DFT results

formula, symmetry, method, "volume of the conventional unit cell (hexagonal axes, 144 atoms) [Å³]", volume per atom [Å³]
Pd23FeSb12Te12, R3, r2SCAN, 3060, 21.25